1. FeCo₂Ge (No. 123): MACE-MPA-0 (machine-learned potential) unit cell volume (Z = 1) 46.96 Å³
2. Ta6Ge2P (P-62m): PET-OMat-S (machine-learned potential) unit cell volume (Z = 1) 149.5 Å³
3. zinc tantalate (No. 44): HSE06 hybrid DFT unit cell volume (18 atoms) 217.0 Å³
4. L12 Pt₃Ni (No. 221): MACE-MPA-0 (machine-learned potential) unit cell volume 58.49 Å³, number of formula units Z 1
5. Cr₂OSBr₂ (No. 25): rev-vdW-DF2 unit cell volume 120.9 Å³, number of atoms in the cell 6
6. Ta₅Ge (No. 166): r2SCAN meta-GGA unit cell volume (hexagonal axes, Z = 3) 324.0 Å³
7. TaSi (No. 194): DFT-LDA unit cell volume 80.27 Å³, number of atoms in the cell 4
8. Pd₃Ag (No. 65): r2SCAN meta-GGA unit cell volume 123.4 Å³, number of atoms in the cell 8
9. Rh₃Ga₄ (No. 166): r2SCAN meta-GGA unit cell volume (hexagonal axes, 21 atoms) 310.8 Å³
10. TlNiInI₆ (No. 125): r2SCAN+U unit cell volume (18 atoms) 1094 Å³
11. ThRhP (No. 194): r2SCAN meta-GGA unit cell volume (6 atoms) 118.1 Å³, volume per atom 19.69 Å³
12. Sn₅Ge₃ (No. 1): HSE06 hybrid DFT unit cell volume (8 atoms) 216.5 Å³, volume per atom 27.06 Å³